Task: estimate the r²SCAN+U result for iron oxyfluoride (FeOF) in No. 31.
Answer: cell volume 66.30 Å³ and number of atoms in the cell 6

Q: What does BEEF-vdW give for KOH in P21/c?
A: The unit cell volume (Z = 4) is 190.0 Å³.

Q: What does PBE give for Rh₂BaSi₂ in No. 139?
A: The conventional cell volume is 207.0 Å³, the number of atoms in the cell is 10 and the volume per atom is 20.70 Å³.

Q: What does PBEsol give for Al₃In₂As₂Sb₃ in No. 44?
A: The conventional cell volume is 571.4 Å³ and the number of atoms in the cell is 20.

Q: What does PBEsol give for BiMg₃H₃ in No. 221?
A: The unit cell volume is 147.6 Å³ and the number of atoms in the cell is 7.

Task: estimate the rSCAN result for zinc blende aluminium phosphide in No. 216.
Answer: cell volume 163.8 Å³ and number of formula units Z 4

Q: What does r²SCAN+rVV10 give for scheelite-type YVO4 in I41/a?
A: The cell volume is 280.5 Å³, the number of formula units Z is 4 and the volume per atom is 11.69 Å³.

Q: What does PET-OMat-S+D3(BJ) (machine-learned potential) give for PS₂ in No. 5?
A: The cell volume V (24 atoms) is 530.2 Å³ and the volume per atom is 22.09 Å³.

Task: estimate the r2SCAN result for YCaSi₄ in No. 71.
Answer: volume of the conventional unit cell (Z = 2) 237.5 Å³

Task: estimate the MACE-MPA-0 (machine-learned potential) result for ordered Ni₂Si₀.₅Ge₀.₅ in No. 187.
Answer: unit cell volume (6 atoms) 68.59 Å³

Task: estimate the PET-MAD-S 1.6 (machine-learned potential) result for HgBaTe₂ in No. 166.
Answer: volume of the unit cell (hexagonal axes, Z = 3) 426.3 Å³

Task: estimate the r²SCAN+D4 result for Cd₂SrBa₂ in No. 164.
Answer: unit cell volume (Z = 1) 210.0 Å³